Computed values

Within r2SCAN+rVV10, tetragonal Br4MoO (space group #79) is found to have a mean atomic volume of 25.9 Å3/atom.